Calculated properties

Ba2Cu2ThSe5 in C2/m; r2SCAN+rVV10; upper limit of the phonon spectrum 219 1/cm; highest longitudinal-optic mode frequency at the Brillouin zone centre 219 1/cm; first moment of the normalized phonon density of states 119 1/cm; equivalent Debye temperature for the first phonon frequency moment 228 K; maximum phonon gap width Δω_max 0 1/cm; zero-point vibrational energy (ZPVE) 22.1 meV atom⁻¹
ZrO2-Ta2O5 glass (30.7 mol% Ta2O5, balance ZrO2); r2SCAN+rVV10 (remark: a learned potential made the glass); density 6.706 g/cm3; Young's modulus E 109.633 GPa; mean cation coordination number 6.117; average bond length 2.062 Å; formation energy -3.343 eV/atom
RbNa4Ag3F12 in Im-3; r²SCAN; volume 14 A^3/atom
NbN(10-11) [P-6m2] deposited on GdScO3(001) [Pnma]; r2SCAN+rVV10; shortest nearest-neighbor distance across the interface 2.11 Å; interfacial dipole 1.19 eV
Zr6CuTe2 in P-62m; SG4; volume 21 A^3/atom
CsH(100) [Fm-3m] deposited on AcOBr(001) [P4/nmm]; r2SCAN+rVV10; work of separation per unit area 0.18 J m-2; shortest nearest-neighbor distance across the interface 3.89 Å; interfacial dipole -0.45 eV
Hf2Te in C2/m; r²SCAN; incompressibility 85 GPa
Bi3TeO7 in C2221; r²SCAN (remark: has imaginary modes; may be too low, without LO-TO splitting); upper limit of the phonon spectrum 598 1/cm
NaBaBO3 in C2/m, electrons; HSE06 + spin-orbit coupling; thermopower S with 1e+18 carriers/cm³ at 300 K -424 μV K⁻¹; thermopower S with 1e+19 carriers/cm³ at 300 K -232 μV K⁻¹; thermopower S with 1e+20 carriers/cm³ at 300 K -79 μV K⁻¹
Co21In2B6 in Fm-3m; r²SCAN; Drude plasma frequency 2.94 eV; RMS Fermi velocity 2.00 ×10⁵ m/s; resistivity–mean free path product (ρλ) 15.1 ×10⁻¹⁶ Ω m²; transport spin polarisation 62 %
tetragonal copper tetraiodomercurate; HSE06 (remark: without LO-TO splitting); highest Γ-point phonon frequency 126 1/cm
Sc2TiZnC in P4/mmm; r²SCAN; reflection dip wavelength λ_dip 580 nm; reflectivity at the dip 44 %
Tl2InN3O6 in C2; PBEsol; incompressibility 24 GPa
chalcopyrite CuBSe2, Se-site As; r2SCAN with HSE06 band edges; number of singly occupied orbitals in the 0 charge state 1; number of singly occupied orbitals in the -1 charge state 0.00
Hg2ZnSeTe2 in Imm2; r²SCAN; lowest Γ-point phonon frequency excluding acoustic modes (imaginary reported as negative) 14.61 1/cm
caesium uranate in I4/mmm; r²SCAN; C11 138 GPa; C12 28.0 GPa; C13 20.9 GPa; C33 52.7 GPa; C44 11.5 GPa; C66 38.1 GPa
CaGaH5 in P21, +1% biaxial strain in the (001) plane; SevenNet-l3i5 (machine-learned potential) (remark: without LO-TO splitting); highest Γ-point phonon frequency 2039 1/cm
GaHfN2 in P3m1; r²SCAN; volume 12 A^3/atom
Cs2HF in R-3m; r2SCAN+rVV10 shifted to the HSE06 gap; RI (long-wavelength limit) 1.62; high-frequency relative permittivity 2.63; refractive index at 589 nm 1.65; double refraction at long wavelengths 0.005; birefringence (λ = 589 nm) 0.005; Abbe number 30
Zr3GeO8 in I-42m, +2% (110) biaxial strain, out-of-plane dimension fixed; rigid-ion Morse (force field); strain energy per atom 12.92 meV atom⁻¹; avg. in-plane stress (+ = tension) 8.682 GPa
BaNb4O6 in P4/mmm; LDA; N(E) within ~0.4 eV of EF 0.266 states/eV per atom
Sr2NiCu in P63/mmc; r2SCAN+rVV10; heat of formation 0.0 eV/atom
Cu5Ag in Pmmm; r²SCAN; Drude plasma frequency 8.44 eV; RMS Fermi velocity 11.1 ×10⁵ m/s; resistivity–mean free path product (ρλ) 7.83 ×10⁻¹⁶ Ω m²; minimum unscreened plasma frequency 8.17 eV; highest plasma frequency ωp in any direction 8.72 eV; ρλ product along the best axis 7.46 ×10⁻¹⁶ Ω m²
PdTi3S6 in P-31c; r²SCAN; reflectivity for light of wavelength 450 nm 33 %; reflectivity for light of wavelength 550 nm 39 %; reflectivity for light of wavelength 633 nm 40 %; reflectivity for light of wavelength 650 nm 39 %
Sr2YAg5S6 in C2/m, vacant Ag site, Wyckoff 4i, at 0.35 0 0.04 in direct coordinates; HSE06; (0/-) CTL above the VBM 0.06 eV; (0/-) CTL below the CBM 2.23 eV
Cr4Rh2Ir3 in C2/m; r²SCAN; volume 14 A^3/atom
3R-AgRhO2; PBEsol; incompressibility 166 GPa
NbMnCo4 in F-43m; PBEsol; electron-phonon mass enhancement parameter λ of minority-spin carriers 0.68; minority-spin transport electron-phonon coupling constant 0.70
ThAsS in P4/nmm; r²SCAN; reflectivity for light of wavelength 450 nm 30 %; reflectivity for light of wavelength 550 nm 30 %; reflectivity for light of wavelength 633 nm 42 %; reflectivity for light of wavelength 650 nm 45 %
ScPt4Al3 in R-3m; r²SCAN; energy width ΔE of the hyperbolic window 0.00 eV; mean imaginary part of the interband dielectric function from 800 to 2500 nm 41
ordered Cd0.5Zn0.5Te in P-4m2, electrons; PBEsol on HSE06 bands + spin-orbit coupling; transport effective mass along the a axis at 300 K 0.11 m_0; conductivity effective mass along the c axis at 300 K 0.13 m_0
lead monotelluride in P63/mmc; r2SCAN+rVV10; electron effective mass mn* (density of states) 0.34 m_0; CB effective density of states at 300 K 5e+18 cm^-3; energy separation to the next conduction band 0.88 eV; hole mass 0.36 m_0; hole DOS effective mass 3.6 m_0; 300 K effective density of valence-band states NV 1.7e+20 cm^-3 [measured: PbTe (halite, Fm-3m): hole mass = 0.14 m_e (density-of-states)]